Calculated properties

According to r²SCAN + spin-orbit coupling, Tl2PtCl6 (Fm-3m) has an intrinsic electron or hole concentration at 900 K of 2.1e+16 cm^-3.
According to r²SCAN + spin-orbit coupling, MgCd3O4 (P-43m) (remark: The undoped crystal's own electrons and holes change the coefficient by 10 μV/K or more up to 10¹⁸ per cm³ at 600 K and up to 10¹⁹ at 900 K, and the second set's often at heavier doping and lower temperature too. Those values, of which some even have their sign reversed, hang on the gap, and on giving electrons and holes the same relaxation time. r2SCAN usually makes a gap too narrow. HSE06 gives these bands a gap of 1.83 eV) has an intrinsic electron or hole concentration at 600 K of 3e+16 cm^-3 and an intrinsic electron or hole concentration at 900 K of 8.8e+17 cm^-3.
According to r²SCAN + spin-orbit coupling, Zr3Sn2S8 (C2/m) (remark: The undoped crystal's own electrons and holes change the coefficient by 10 μV/K or more up to 10¹⁸ per cm³ at 600 K and up to 10¹⁹ at 900 K, and the second set's often at heavier doping and lower temperature too. Those values hang on the gap, and on giving electrons and holes the same relaxation time. r2SCAN usually makes a gap too narrow. HSE06 gives these bands a gap of 1.03 eV) has an intrinsic electron or hole concentration at 600 K of 1.3e+17 cm^-3 and an intrinsic electron or hole concentration at 900 K of 2.5e+18 cm^-3.
At the HSE06 + spin-orbit coupling level, Sn4Te3Se (Cmmm) shows an intrinsic electron or hole concentration at room temperature of 3.8e+18 cm^-3, an intrinsic electron or hole concentration at 600 K of 1e+19 cm^-3 and an intrinsic electron or hole concentration at 900 K of 2.4e+19 cm^-3.
According to HSE06 + spin-orbit coupling, L21 Ru2TiGe has an intrinsic electron or hole concentration at 600 K of 7.3e+16 cm^-3 and an intrinsic electron or hole concentration at 900 K of 1.7e+18 cm^-3.
At the r²SCAN + spin-orbit coupling level, Ag2GeTeS2 (Imm2) (remark: The undoped crystal's own electrons and holes change the coefficient by 10 μV/K or more up to 10¹⁸ per cm³ at 600 K and up to 10¹⁹ at 900 K, and the second set's often at heavier doping and lower temperature too. Those values, of which some even have their sign reversed, hang on the gap, and on giving electrons and holes the same relaxation time. r2SCAN usually makes a gap too narrow. HSE06 gives these bands a gap of 0.97 eV) shows an intrinsic electron or hole concentration at room temperature of 1.5e+15 cm^-3, an intrinsic electron or hole concentration at 600 K of 3.9e+17 cm^-3 and an intrinsic electron or hole concentration at 900 K of 4.1e+18 cm^-3.
According to HSE06 + spin-orbit coupling, W2MoSe4S2 (P3m1) has an intrinsic electron or hole concentration at 600 K of 1.3e+16 cm^-3 and an intrinsic electron or hole concentration at 900 K of 3.4e+17 cm^-3.
At the r²SCAN + spin-orbit coupling level, Ca5Te4S (Immm) shows an intrinsic electron or hole concentration at 900 K of 2.3e+15 cm^-3.
At the r²SCAN + spin-orbit coupling level, SrNb2O4 (Pbcm) shows an intrinsic electron or hole concentration at 900 K of 3.9e+16 cm^-3.
At the HSE06 + spin-orbit coupling level, Ba2Ca2P2Se (I4/mmm) shows an intrinsic electron or hole concentration at 600 K of 3.9e+15 cm^-3 and an intrinsic electron or hole concentration at 900 K of 2e+17 cm^-3.
According to r²SCAN + spin-orbit coupling, CsCl-type AgF (remark: The undoped crystal's own electrons and holes change the coefficient by 10 μV/K or more up to 10²¹ per cm³ at 300 K, up to 10²¹ at 600 K and up to 10²¹ at 900 K, and the second set's often at heavier doping and lower temperature too. Those values, of which some even have their sign reversed, hang on the overlap, and on giving electrons and holes the same relaxation time. r2SCAN can close a real gap. HSE06 gives these bands a gap of 1.18 eV) has an intrinsic electron or hole concentration at room temperature of 5.2e+19 cm^-3, an intrinsic electron or hole concentration at 600 K of 1e+20 cm^-3 and an intrinsic electron or hole concentration at 900 K of 1.7e+20 cm^-3.
At the r²SCAN + spin-orbit coupling level, SrYAgSeS2 (Cmcm) shows an intrinsic electron or hole concentration at 900 K of 9e+14 cm^-3.
At the HSE06 hybrid DFT level, HoIrSi3 (I4mm) shows an intrinsic electron or hole concentration at room temperature of 3.5e+21 cm^-3, an intrinsic electron or hole concentration at 600 K of 3.5e+21 cm^-3 and an intrinsic electron or hole concentration at 900 K of 3.5e+21 cm^-3.
At the HSE06 + spin-orbit coupling level, In4AsP3 (P-43m) shows an intrinsic electron or hole concentration at 600 K of 2.3e+14 cm^-3 and an intrinsic electron or hole concentration at 900 K of 1.7e+16 cm^-3.
According to HSE06 + spin-orbit coupling, Ca3Cu2Zn2As4 (P-3m1) has an intrinsic electron or hole concentration at room temperature of 7.2e+13 cm^-3, an intrinsic electron or hole concentration at 600 K of 1.1e+17 cm^-3 and an intrinsic electron or hole concentration at 900 K of 1.7e+18 cm^-3.
At the HSE06 + spin-orbit coupling level, Ba6Hf5S16 (I4/mmm) shows an intrinsic electron or hole concentration at 900 K of 3e+16 cm^-3.